Na2Sc2TiSn3O12 (space group R3, rhombohedral) was studied in PBEsol, where its mixing energy relative to NaScTi2O6 and NaScSn2O6 in the R3 structure equals 3.603 meV/atom.